| Crystal | Space group | Method | Remark | Result |
|---|---|---|---|---|
| Hf3ZrN | Pm-3m | HSE06 | - | volume of the conventional unit cell (Z = 1) 91.98 Å³ |
| ThCu2P2 | P-3m1 | r²SCAN | - | volume of the conventional unit cell (Z = 1) 90.30 Å³; volume per atom 18.06 Å³ |
| WNbC2 | Pmm2 | r2SCAN-L | - | volume of the conventional unit cell (4 atoms) 44.27 Å³ |
| Fe5Mn3 | I4/mmm | PBEsol | - | volume of the conventional unit cell 170.9 Å³; number of atoms in the cell 16; volume per atom 10.68 Å³ |
| FeVO4 | I41md | r2SCAN+U | - | volume of the conventional unit cell (24 atoms) 241.7 Å³ |
| HfTaV2Si4 | Pmmm | PET-MAD-S 1.6 (machine-learned potential) | - | volume of the conventional unit cell 117.6 Å³; number of atoms in the cell 8; volume per atom 14.70 Å³ |
| ScAlN2 | P3m1 | PET-OMat-S (machine-learned potential) | - | volume of the conventional unit cell 50.37 Å³; number of atoms in the cell 4 |
| SnO | Pmn21 | optB86b-vdW | doubtful | volume of the conventional unit cell 73.27 Å³; number of formula units Z 2 |
| NbMo2CrN2 | P4mm | r²SCAN | doubtful | volume of the conventional unit cell 71.90 Å³; number of formula units Z 1 |
| ZnNiH3 | Pm-3m | r²SCAN | - | volume of the conventional unit cell (5 atoms) 35.31 Å³; volume per atom 7.061 Å³ |
| hcp Ni | P63/mmc | SevenNet-0 (machine-learned potential) | - | volume of the conventional unit cell 21.59 Å³; number of atoms in the cell 2 |
| Ca2B6O11 | C2 | PBE | - | volume of the conventional unit cell 399.8 Å³; number of atoms in the cell 38 |
| Hf4AuZnC2 | P-6m2 | PBEsol | - | volume of the conventional unit cell 127.3 Å³; number of atoms in the cell 8 |
| TlPO3 | P21/c | r²SCAN | - | volume of the conventional unit cell 327.9 Å³; number of formula units Z 4 |
| Ta4IrRuAl6 | P-3m1 | MACE-MPA-0 (machine-learned potential) | - | volume of the conventional unit cell (Z = 1) 186.8 Å³ |
| Na6As | R-3m | PBEsol | - | volume of the conventional unit cell (hexagonal axes, Z = 3) 578.1 Å³ |
| FeCl3 | C2/m | r2SCAN+U | - | volume of the conventional unit cell (Z = 4) 501.9 Å³ |
| CaRuCoAs2 | I-4m2 | r²SCAN | - | volume of the conventional unit cell (Z = 2) 176.9 Å³ |
| LiAcHfO4 | P4/nmm | r²SCAN | - | volume of the conventional unit cell 198.7 Å³; number of formula units Z 2 |
| TaCu | Pnma | r2SCAN+SOC | - | volume of the conventional unit cell (8 atoms) 119.1 Å³ |
| ZrRu3C | R-3m | SevenNet-l3i5 (machine-learned potential) | - | volume of the conventional unit cell (hexagonal axes, Z = 3) 207.2 Å³; volume per atom 13.81 Å³ |
| Ba2AuO2F | R-3m | PET-OMAD-S (machine-learned potential) | - | volume of the conventional unit cell (hexagonal axes) 396.9 Å³; number of atoms in the cell 18; volume per atom 22.05 Å³ |
| Al6P4SbAs | Cm | PBEsol | - | volume of the conventional unit cell (Z = 2) 531.2 Å³ |
| Ga3N2P | C2 | r²SCAN | - | volume of the conventional unit cell 334.5 Å³; number of atoms in the cell 24; volume per atom 13.94 Å³ |